We ran DFT (r2SCAN) on Na4Pa3UN8 (space group R-3m, no. 166) and found that its DOS effective mass md* of the conduction band is 14 mₑ, its Nc at 300 K is 1.3e+21 cm⁻³, its splitting between the lowest CB and the next like-spin CB is 0.00 eV, its hole DOS effective mass is 19 mₑ, its NV (300 K) is 2e+21 cm⁻³ and its splitting between the top valence band and the next same-spin band is 1.07 eV.
When Cs2SrCeSe4 (space group P2/m) is calculated with r2SCAN+rVV10, the DOS effective mass md* of the conduction band is 25 mₑ, the Nc at 300 K is 3.1e+21 cm⁻³, the energy separation to the next conduction band is 0.00 eV, the hole effective mass is 0.99 mₑ, the hole DOS effective mass is 0.93 mₑ and the NV (300 K) is 2.3e+19 cm⁻³.
When ScAsO4·H2O (space group P-1) is calculated with DFT (r2SCAN), the DOS effective mass md* of the conduction band is 2.4 mₑ, the Nc at 300 K is 9.4e+19 cm⁻³, the energy separation to the next conduction band is 0.31 eV, the hole effective mass is 7.3 mₑ, the hole DOS effective mass is 12 mₑ and the NV (300 K) is 1e+21 cm⁻³.
We ran DFT (r2SCAN) on LaBiO3 (space group C2/c) and found that its DOS effective mass md* of the conduction band is 1.1 mₑ, its Nc at 300 K is 3.1e+19 cm⁻³, its energy separation to the next conduction band is 0.54 eV, its hole effective mass is 5.8 mₑ, its hole DOS effective mass is 13 mₑ and its NV (300 K) is 1.2e+21 cm⁻³.
When C12H12Ag2CoN8 (space group P-421c, no. 114) is calculated with r2SCAN+rVV10, the DOS effective mass md* of the conduction band is 20 mₑ, the Nc at 300 K is 2.3e+21 cm⁻³, the splitting between the lowest CB and the next like-spin CB is 0.00 eV, the separation between Ec↑ and Ec↓ is 1.26 eV, the hole effective mass is 48 mₑ and the hole DOS effective mass is 12 mₑ.
We ran r2SCAN+U on Mg3Ni3MnO8 (space group R-3m, no. 166) and found that its DOS effective mass md* of the conduction band is 1.4 mₑ, its Nc at 300 K is 4.1e+19 cm⁻³, its splitting between the lowest CB and the next like-spin CB is 0.72 eV, its separation between Ec↑ and Ec↓ is 0.96 eV, its hole effective mass is 2.9 mₑ and its hole DOS effective mass is 3.9 mₑ.
When Rb2NiCo2S4 (space group Fmmm, no. 69) is calculated with DFT (r2SCAN), the DOS effective mass md* of the conduction band is 7.5 mₑ, the Nc at 300 K is 5.2e+20 cm⁻³, the splitting between the lowest CB and the next like-spin CB is 0.00 eV, the hole effective mass is 14 mₑ, the hole DOS effective mass is 12 mₑ and the NV (300 K) is 1e+21 cm⁻³.
We ran r2SCAN+rVV10 on NaCu2VSe4 (space group P-42m) and found that its DOS effective mass md* of the conduction band is 4.1 mₑ, its Nc at 300 K is 2.1e+20 cm⁻³, its energy separation to the next conduction band is 0.15 eV, its hole effective mass is 0.70 mₑ, its hole DOS effective mass is 1.9 mₑ and its NV (300 K) is 6.4e+19 cm⁻³.
We ran r2SCAN+U+rVV10 on VO(HPO4)·4H2O (space group P-1, no. 2) and found that its DOS effective mass md* of the conduction band is 17 mₑ, its Nc at 300 K is 1.8e+21 cm⁻³, its splitting between the lowest CB and the next like-spin CB is 0.00 eV, its separation between Ec↑ and Ec↓ is 0.75 eV, its hole effective mass is 7.3 mₑ and its hole DOS effective mass is 6.7 mₑ.
When PaVO4F (space group C2/m, no. 12) is calculated with DFT (r2SCAN), the DOS effective mass md* of the conduction band is 6.6 mₑ, the Nc at 300 K is 4.2e+20 cm⁻³, the splitting between the lowest CB and the next like-spin CB is 0.20 eV, the hole effective mass is 9.3 mₑ, the hole DOS effective mass is 15 mₑ and the NV (300 K) is 1.5e+21 cm⁻³.
We ran DFT (r2SCAN) on Ac2AgPuO8 (space group P-1, no. 2) and found that its DOS effective mass md* of the conduction band is 1.1 mₑ, its Nc at 300 K is 2.7e+19 cm⁻³, its splitting between the lowest CB and the next like-spin CB is 0.45 eV, its separation between Ec↑ and Ec↓ is 0.21 eV, its hole effective mass is 5.4 mₑ and its hole DOS effective mass is 9.4 mₑ.
When cubic perovskite LiBaF3 is calculated with DFT (r2SCAN), the DOS effective mass md* of the conduction band is 0.96 mₑ, the Nc at 300 K is 2.4e+19 cm⁻³, the energy separation to the next conduction band is 0.00 eV, the hole effective mass is 3.3 mₑ, the hole DOS effective mass is 14 mₑ and the NV (300 K) is 1.3e+21 cm⁻³.
When TmMoO4Br (space group P-1) is calculated with DFT (r2SCAN), the DOS effective mass md* of the conduction band is 1.9 mₑ, the Nc at 300 K is 6.5e+19 cm⁻³, the energy separation to the next conduction band is 0.11 eV, the hole effective mass is 1.1 mₑ, the hole DOS effective mass is 5.8 mₑ and the NV (300 K) is 3.5e+20 cm⁻³.
When PbPt(SO4)2 (space group C2/m) is calculated with DFT (r2SCAN), the DOS effective mass md* of the conduction band is 6.3 mₑ, the Nc at 300 K is 4e+20 cm⁻³, the energy separation to the next conduction band is 1.49 eV, the hole effective mass is 3.7 mₑ, the hole DOS effective mass is 8.2 mₑ and the NV (300 K) is 5.9e+20 cm⁻³.
We ran r2SCAN+rVV10 on K2CaCu2Br6 (space group C2/m, no. 12) and found that its DOS effective mass md* of the conduction band is 0.44 mₑ, its Nc at 300 K is 7.2e+18 cm⁻³, its energy separation to the next conduction band is 1.00 eV, its hole effective mass is 2.3 mₑ, its hole DOS effective mass is 2.9 mₑ and its NV (300 K) is 1.3e+20 cm⁻³.
When KMnGa2(PO4)3·2H2O (space group C2/c, no. 15) is calculated with r2SCAN+U, the DOS effective mass md* of the conduction band is 0.30 mₑ, the Nc at 300 K is 4.1e+18 cm⁻³, the splitting between the lowest CB and the next like-spin CB is 1.50 eV, the separation between Ec↑ and Ec↓ is 0.11 eV, the hole effective mass is 44 mₑ and the hole DOS effective mass is 11 mₑ.
When C2H7Cl2MnNO2 (space group C2/c, no. 15) is calculated with r2SCAN+U+rVV10, the DOS effective mass md* of the conduction band is 8.4 mₑ, the Nc at 300 K is 6.1e+20 cm⁻³, the splitting between the lowest CB and the next like-spin CB is 0.00 eV, the hole effective mass is 22 mₑ, the hole DOS effective mass is 15 mₑ and the NV (300 K) is 1.5e+21 cm⁻³.
When C13H17BrO5S (space group P21, no. 4) is calculated with r2SCAN+rVV10, the DOS effective mass md* of the conduction band is 6.4 mₑ, the Nc at 300 K is 4e+20 cm⁻³, the energy separation to the next conduction band is 0.25 eV, the hole effective mass is 11 mₑ, the hole DOS effective mass is 7.8 mₑ and the NV (300 K) is 5.5e+20 cm⁻³.
When NaCrF4 (space group P21/c, no. 14) is calculated with r2SCAN+U, the DOS effective mass md* of the conduction band is 5.0 mₑ, the Nc at 300 K is 2.8e+20 cm⁻³, the splitting between the lowest CB and the next like-spin CB is 0.81 eV, the hole effective mass is 23 mₑ, the hole DOS effective mass is 27 mₑ and the NV (300 K) is 3.6e+21 cm⁻³.
When AgFe2Cl8 (space group C2/m, no. 12) is calculated with r2SCAN+U+rVV10, the DOS effective mass md* of the conduction band is 8.6 mₑ, the Nc at 300 K is 6.3e+20 cm⁻³, the splitting between the lowest CB and the next like-spin CB is 1.76 eV, the hole effective mass is 8.0 mₑ, the hole DOS effective mass is 7.7 mₑ and the NV (300 K) is 5.4e+20 cm⁻³.
We ran r2SCAN+rVV10 on Cs3As2Cl9 (space group P-3m1) and found that its DOS effective mass md* of the conduction band is 1.8 mₑ, its Nc at 300 K is 5.8e+19 cm⁻³, its energy separation to the next conduction band is 0.09 eV, its hole effective mass is 1.1 mₑ, its hole DOS effective mass is 1.4 mₑ and its NV (300 K) is 4.1e+19 cm⁻³.
When Ba2I3Br (space group C2/m, no. 12) is calculated with r2SCAN+rVV10, the DOS effective mass md* of the conduction band is 1.2 mₑ, the Nc at 300 K is 3.2e+19 cm⁻³, the energy separation to the next conduction band is 0.31 eV, the hole effective mass is 4.0 mₑ, the hole DOS effective mass is 3.8 mₑ and the NV (300 K) is 1.8e+20 cm⁻³.
When Ta2W2O11 (space group C2, no. 5) is calculated with DFT (r2SCAN), the DOS effective mass md* of the conduction band is 3.6 mₑ, the Nc at 300 K is 1.7e+20 cm⁻³, the energy separation to the next conduction band is 0.13 eV, the hole effective mass is 3.5 mₑ, the hole DOS effective mass is 6.8 mₑ and the NV (300 K) is 4.4e+20 cm⁻³.
We ran r2SCAN+rVV10 on RbTiSe3 (space group P-1, no. 2) and found that its DOS effective mass md* of the conduction band is 3.3 mₑ, its Nc at 300 K is 1.5e+20 cm⁻³, its energy separation to the next conduction band is 0.20 eV, its hole effective mass is 1.0 mₑ, its hole DOS effective mass is 1.6 mₑ and its NV (300 K) is 5e+19 cm⁻³.
When K2TlGa3F12 (space group R-3m, no. 166) is calculated with DFT (r2SCAN), the DOS effective mass md* of the conduction band is 2.7 mₑ, the Nc at 300 K is 1.1e+20 cm⁻³, the energy separation to the next conduction band is 1.65 eV, the hole effective mass is 7.0 mₑ, the hole DOS effective mass is 16 mₑ and the NV (300 K) is 1.6e+21 cm⁻³.
We ran DFT (r2SCAN) on KCmO2 (space group R-3m) and found that its DOS effective mass md* of the conduction band is 0.41 mₑ, its Nc at 300 K is 6.6e+18 cm⁻³, its splitting between the lowest CB and the next like-spin CB is 0.15 eV, its hole effective mass is 9.0 mₑ, its hole DOS effective mass is 11 mₑ and its NV (300 K) is 9.7e+20 cm⁻³.
When CsRbThCl6 (space group P-31c, no. 163) is calculated with r2SCAN+rVV10, the DOS effective mass md* of the conduction band is 29 mₑ, the Nc at 300 K is 4e+21 cm⁻³, the energy separation to the next conduction band is 0.00 eV, the hole effective mass is 8.4 mₑ, the hole DOS effective mass is 10 mₑ and the NV (300 K) is 8.2e+20 cm⁻³.
When CsTcHBr6 (space group P-1, no. 2) is calculated with r2SCAN+rVV10, the DOS effective mass md* of the conduction band is 9.8 mₑ, the Nc at 300 K is 7.7e+20 cm⁻³, the splitting between the lowest CB and the next like-spin CB is 0.06 eV, the hole effective mass is 2.8 mₑ, the hole DOS effective mass is 2.7 mₑ and the NV (300 K) is 1.1e+20 cm⁻³.
We ran DFT (r2SCAN) on Ba3Sb2(PO4)4 (space group C2/c, no. 15) and found that its DOS effective mass md* of the conduction band is 10 mₑ, its Nc at 300 K is 8.3e+20 cm⁻³, its energy separation to the next conduction band is 0.00 eV, its hole effective mass is 4.0 mₑ, its hole DOS effective mass is 3.5 mₑ and its NV (300 K) is 1.7e+20 cm⁻³.
We ran r2SCAN+rVV10 on EuSn3I8 (space group R-3m) and found that its DOS effective mass md* of the conduction band is 0.49 mₑ, its Nc at 300 K is 8.6e+18 cm⁻³, its splitting between the lowest CB and the next like-spin CB is 0.04 eV, its separation between Ec↑ and Ec↓ is 0.00 eV, its hole effective mass is 15 mₑ and its hole DOS effective mass is 5.9 mₑ.
When NaGaSeS (space group I212121, no. 24) is calculated with r2SCAN+rVV10, the DOS effective mass md* of the conduction band is 0.27 mₑ, the Nc at 300 K is 3.4e+18 cm⁻³, the energy separation to the next conduction band is 1.15 eV, the hole effective mass is 0.71 mₑ, the hole DOS effective mass is 0.74 mₑ and the NV (300 K) is 1.6e+19 cm⁻³.
We ran r2SCAN+rVV10 on AsSe2 (space group P21, no. 4) and found that its DOS effective mass md* of the conduction band is 0.76 mₑ, its Nc at 300 K is 1.6e+19 cm⁻³, its energy separation to the next conduction band is 0.36 eV, its hole effective mass is 1.1 mₑ, its hole DOS effective mass is 2.8 mₑ and its NV (300 K) is 1.2e+20 cm⁻³.